Calculated properties

## Mg2CuSi2 in C2/m
DFT-r2SCAN results
σ_abs/V for a small spherical nanoparticle in water at λ = 400–700 nm: 8.0 μm²/μm³
σ_abs/V for a small spherical nanoparticle in water at λ = 700–1350 nm: 6.6 μm²/μm³

## Pd3Au2Sn2 in R-3m
DFT-r2SCAN results
σ_abs/V for a small spherical nanoparticle in water at λ = 400–700 nm: 23 μm²/μm³
σ_abs/V for a small spherical nanoparticle in water at λ = 700–1350 nm: 5.7 μm²/μm³

## Rh3Ge2 in P-3m1
DFT-r2SCAN results
σ_abs/V for a small spherical nanoparticle in water at λ = 400–700 nm: 14 μm²/μm³
σ_abs/V for a small spherical nanoparticle in water at λ = 700–1350 nm: 6.6 μm²/μm³

## CaY2Pd9 in P4/mmm
DFT-r2SCAN results
σ_abs/V for a small spherical nanoparticle in water at λ = 400–700 nm: 11 μm²/μm³
σ_abs/V for a small spherical nanoparticle in water at λ = 700–1350 nm: 6.7 μm²/μm³

## Ir2SnP in P21/c
DFT-r2SCAN results
σ_abs/V for a small spherical nanoparticle in water at λ = 400–700 nm: 10 μm²/μm³
σ_abs/V for a small spherical nanoparticle in water at λ = 700–1350 nm: 3.0 μm²/μm³

## In2Se in P63/mmc
r²SCAN+rVV10 results
σ_abs/V for a small spherical nanoparticle in water at λ = 400–700 nm: 12 μm²/μm³
σ_abs/V for a small spherical nanoparticle in water at λ = 700–1350 nm: 2.4 μm²/μm³

## LaNi2Au3 in P6/mmm
DFT-r2SCAN results
σ_abs/V for a small spherical nanoparticle in water at λ = 400–700 nm: 18 μm²/μm³
σ_abs/V for a small spherical nanoparticle in water at λ = 700–1350 nm: 4.3 μm²/μm³

## Bi8Te3 in R-3m
r²SCAN+rVV10 results
σ_abs/V for a small spherical nanoparticle in water at λ = 400–700 nm: 6.9 μm²/μm³
σ_abs/V for a small spherical nanoparticle in water at λ = 700–1350 nm: 2.3 μm²/μm³